Simulation summary

Q: What does HSE06 + SOC give for electrons in Hg2 S1 Se1 (space group I-42d)?
A: The peak relaxation-time-normalized power factor at room temperature is 0.47 ×10¹⁰ W/(m K² s), the peak relaxation-time-normalized power factor at 600 K is 1.7 ×10¹⁰ W/(m K² s) and the peak relaxation-time-normalized power factor at 900 K is 3.5 ×10¹⁰ W/(m K² s).

Task: estimate the HSE06 + SOC result for holes in Ba3AsN (space group C2/m).
Answer: peak relaxation-time-normalized power factor at room temperature 6.8 ×10¹⁰ W/(m K² s), peak relaxation-time-normalized power factor at 600 K 18 ×10¹⁰ W/(m K² s) and peak relaxation-time-normalized power factor at 900 K 28 ×10¹⁰ W/(m K² s)

Task: estimate the HSE06 + SOC result for electrons in N2 Sc1 Y1 (space group R-3m).
Answer: peak relaxation-time-normalized power factor at room temperature 9.7 ×10¹⁰ W/(m K² s), peak relaxation-time-normalized power factor at 600 K 26 ×10¹⁰ W/(m K² s) and peak relaxation-time-normalized power factor at 900 K 47 ×10¹⁰ W/(m K² s)

Q: What does HSE06 + SOC give for holes in BaLa2O4 (space group Fd-3m)?
A: The peak relaxation-time-normalized power factor at room temperature is 25 ×10¹⁰ W/(m K² s), the peak relaxation-time-normalized power factor at 600 K is 29 ×10¹⁰ W/(m K² s) and the peak relaxation-time-normalized power factor at 900 K is 27 ×10¹⁰ W/(m K² s).